Computed values

[DFT-r2SCAN] CeIrGe [Pnma]: shear modulus = 39.6 GPa, Young's modulus = 108 GPa, Poisson ratio = 0.36, density = 11.4 g/cm³, hydrostatic bulk modulus = 121 GPa, universal anisotropy index = 0.41
[DFT-r2SCAN] tetragonal ScNi4In8 [#139]: shear modulus = 41.0 GPa, Young's modulus = 108 GPa, Poisson ratio = 0.32, density = 8.40 g/cm³, hydrostatic bulk modulus = 98.6 GPa, universal anisotropy index = 0.18
[DFT-r2SCAN] Cs4CaZn3F12 [R-3m]: shear modulus = 23.5 GPa, Young's modulus = 61.0 GPa, Poisson ratio = 0.30, density = 4.84 g/cm³, hydrostatic bulk modulus = 50.7 GPa, universal anisotropy index = 0.09
[DFT-r2SCAN] Sc2MgZr5 [Amm2]: shear modulus = 34.8 GPa, Young's modulus = 90.4 GPa, Poisson ratio = 0.30, density = 5.05 g/cm³, hydrostatic bulk modulus = 75.1 GPa, universal anisotropy index = 0.04
[DFT-r2SCAN] orthorhombic ErCuP2 [#62]: shear modulus = 69.6 GPa, Young's modulus = 172 GPa, Poisson ratio = 0.24, density = 7.34 g/cm³, hydrostatic bulk modulus = 109 GPa, universal anisotropy index = 0.04
[r²SCAN+rVV10] orthorhombic La3AsS6 [#36]: shear modulus = 18.9 GPa, Young's modulus = 50.1 GPa, Poisson ratio = 0.32, density = 4.20 g/cm³, hydrostatic bulk modulus = 46.1 GPa, universal anisotropy index = 0.63
[DFT-r2SCAN] CrAl3 [C2/m]: shear modulus = 74.5 GPa, Young's modulus = 178 GPa, Poisson ratio = 0.19, density = 3.73 g/cm³, hydrostatic bulk modulus = 96.5 GPa, universal anisotropy index = 0.34
[r²SCAN+rVV10] tetragonal Cs2PdSe16 [#117]: shear modulus = 10 GPa, Young's modulus = 25 GPa
[r²SCAN+rVV10] ZnInAsSe [R3m]: shear modulus = 27.6 GPa, Young's modulus = 71.9 GPa, Poisson ratio = 0.30, density = 5.44 g/cm³, hydrostatic bulk modulus = 61.4 GPa, universal anisotropy index = 0.74
[DFT-r2SCAN] cubic Sc6Al2CO [#225]: shear modulus = 85.9 GPa, Young's modulus = 203 GPa, Poisson ratio = 0.18, density = 3.35 g/cm³, hydrostatic bulk modulus = 107 GPa, universal anisotropy index = 0.00
[DFT-r2SCAN] tetragonal InAl8 [#139]: shear modulus = 28.2 GPa, Young's modulus = 76.0 GPa, Poisson ratio = 0.35, density = 3.59 g/cm³, hydrostatic bulk modulus = 82.7 GPa, universal anisotropy index = 0.14
[DFT-r2SCAN] orthorhombic Sc7Zr2 [#63]: shear modulus = 36.6 GPa, Young's modulus = 92.3 GPa, Poisson ratio = 0.26, density = 3.76 g/cm³, hydrostatic bulk modulus = 64.1 GPa, universal anisotropy index = 0.01
[DFT-r2SCAN] tetragonal Co5Ge7 [#107]: shear modulus = 94.7 GPa, Young's modulus = 238 GPa, Poisson ratio = 0.26, density = 8.16 g/cm³, hydrostatic bulk modulus = 163 GPa, universal anisotropy index = 0.13
[DFT-r2SCAN] V5Fe2 [C2/m]: shear modulus = 71.3 GPa, Young's modulus = 181 GPa, Poisson ratio = 0.27, density = 6.85 g/cm³, hydrostatic bulk modulus = 132 GPa, universal anisotropy index = 0.56
[r²SCAN+rVV10] triclinic C13H12AgN3S2 [#2]: shear modulus = 4.7 GPa, Young's modulus = 12.5 GPa, Poisson ratio = 0.35, density = 1.93 g/cm³, hydrostatic bulk modulus = 12.7 GPa, universal anisotropy index = 3.4
[DFT-r2SCAN] orthorhombic LuMnSi [#62]: shear modulus = 67 GPa, Young's modulus = 162 GPa
[DFT-r2SCAN] fcc Co: shear modulus = 107 GPa, Young's modulus = 276 GPa; vs lab value: Young's modulus = 199.7 GPa (β (fcc), 298 K); Co (P63/mmc): shear modulus = 79 GPa
[DFT-r2SCAN] monoclinic HfTi5N6 [#12]: shear modulus = 186 GPa, Young's modulus = 458 GPa, Poisson ratio = 0.23, density = 7.03 g/cm³, hydrostatic bulk modulus = 287 GPa, universal anisotropy index = 0.12
[DFT-r2SCAN] orthorhombic Ba3SrCa [#63]: shear modulus = 5.1 GPa, Young's modulus = 13.0 GPa, Poisson ratio = 0.28, density = 3.05 g/cm³, hydrostatic bulk modulus = 9.7 GPa, universal anisotropy index = 3.9
[DFT-r2SCAN] monoclinic CuNb3O8 [#14]: shear modulus = 55.0 GPa, Young's modulus = 146 GPa, Poisson ratio = 0.33, density = 5.63 g/cm³, hydrostatic bulk modulus = 138 GPa, universal anisotropy index = 0.14
[DFT-r2SCAN] tetragonal HfTi2InN [#123]: shear modulus = 61.5 GPa, Young's modulus = 163 GPa, Poisson ratio = 0.33, density = 8.52 g/cm³, hydrostatic bulk modulus = 156 GPa, universal anisotropy index = 0.82
[r²SCAN+D4] rhombohedral S [#148]: shear modulus = 5 GPa, Young's modulus = 13 GPa; vs lab value: S (Fddd): Young's modulus = 19.4 GPa; S (orthorhombic, Fddd): shear modulus = 5.3 GPa (single crystal, 298 K, isotropic average)
[DFT-r2SCAN] rhombohedral BaMg2(AsO4)2 [#148]: shear modulus = 47.3 GPa, Young's modulus = 114 GPa, Poisson ratio = 0.21, density = 4.55 g/cm³, hydrostatic bulk modulus = 52.5 GPa, universal anisotropy index = 1.5
[DFT-r2SCAN] hexagonal Zr3BeB5 [#189]: shear modulus = 218 GPa, Young's modulus = 491 GPa